First-principles data

Compound	Symmetry	Theory	Result
SrRh2Ga2	I4/mmm	r2SCAN	unit cell volume 192.4 Å³; number of formula units Z 2; volume per atom 19.24 Å³
LuHfSbO$_{6}$	P321	r²SCANh	unit cell volume 340.7 Å³; number of atoms in the cell 27; volume per atom 12.62 Å³
TiNb$_{2}$CN$_{2}$	I4mm	MACE-MPA-0 (machine-learned potential)	unit cell volume 127.8 Å³; number of formula units Z 2
V2O5	I41	r²SCAN+U	unit cell volume (28 atoms) 655.2 Å³; volume per atom 23.40 Å³